Computed values

Cr4MnZnS8 (F-43m, #216), T/K = 600 by DFT (r2SCAN) => frequency at which the normalised accumulated lattice thermal conductivity for 100 nm crystallites reaches 50% 76 cm⁻¹, frequency at which the normalised accumulated lattice thermal conductivity for 100 nm crystallites reaches 90% 185 cm⁻¹